Task: estimate the PET-MAD-S 1.6+D3(BJ) (machine-learned potential) result for HgB2C8N8 (space group P-3m1) (-3% biaxial strain in the (0001) plane).
Answer: lowest optical phonon frequency at Γ (imaginary shown as negative) 23.55 cm-1